DFT results

Compound	Symmetry	Functional	Computed band gap [eV]
CuPd2In2	P-3m1	GGA-PBEsol	0.00